Simulation summary

Calculations on Y3IrAgAuIn3 (space group P-6, hexagonal) with r²SCAN yield a resistivity × MFP, worst axis of 33.5 ×10⁻¹⁶ Ω m². Calculations on TiAu8Al2 (space group C2/m, monoclinic) with r²SCAN yield a resistivity × MFP, worst axis of 28.8 ×10⁻¹⁶ Ω m². With r²SCAN, we obtain for LaPtAg (space group Cmcm, orthorhombic) a resistivity × MFP, worst axis of 24.1 ×10⁻¹⁶ Ω m². With r²SCAN, we obtain for CaAu7Ga2Sn2 (space group Cmmm, orthorhombic) a resistivity × MFP, worst axis of 19.0 ×10⁻¹⁶ Ω m².